Q: What does GGA-PBEsol give for rhombohedral AlLuYLaO6 (R3)?
A: The volume of the unit cell (hexagonal axes) is 369.1 Å³, the number of atoms in the cell is 30 and the volume per atom is 12.30 Å³.

Task: estimate the r²SCAN+U result for monoclinic VNbK2Cl6 (C2/m).
Answer: volume of the unit cell (20 atoms) 517.8 Å³ and volume per atom 25.89 Å³